Compound	Symmetry	Method	Result
ScY3S4	Pm-3m	revTPSS	cell volume 161.8 Å³; number of atoms in the cell 8; volume per atom 20.22 Å³
LuGa2Ge2	I4/mmm	HISS	cell volume (Z = 2) 199.7 Å³; volume per atom 19.97 Å³
Cu5Ge	C2/m	PBEsol	cell volume (12 atoms) 142.2 Å³; volume per atom 11.85 Å³
CuEr3SiS7	P6_3	r2SCAN+rVV10	cell volume 464.4 Å³; number of atoms in the cell 24